First-principles data

* NiPt2 (space group P-3m1), (0001) surface, slab: large: r²SCAN adsorption energy of H by r2SCAN -0.07 eV, adsorption energy of OOH by r2SCAN 4.21 eV, adsorption energy of H less that of OOH by r2SCAN -4.27 eV
* AlHf3C (011) surface (space group Cmcm, no. 63), slab: large: r²SCAN adsorption energy of H by r2SCAN -1.157 eV